Calculated properties

| formula | symmetry | case | functional | remark | volume [Å³ per atom] |
|---|---|---|---|---|---|
| V4IBr7 | P3m1 | - | rVV10 | not the ground state | 26.7 |
| RuCu2 | P-3m1 | - | r2SCAN | - | 12.4 |
| SbTeSe4 | C2/c | -0.75% biaxial strain parallel to (001) | rev-vdW-DF2 | - | 26.6 |
| Ga4AlBN6 | P3m1 | - | HSE06 | - | 10.3 |
| AlVO4 (aluminium vanadate) | Fd-3m | - | r2SCAN | - | 10.9 |
| LiSrP | P63/mmc | - | r2SCAN+rVV10 | - | 22.0 |
| ScHf4TaGe4 | P4/m | - | r2SCAN | - | 18.4 |
| Rb3Ag4Br9 | R-3m | - | r2SCAN+rVV10 | - | 30.5 |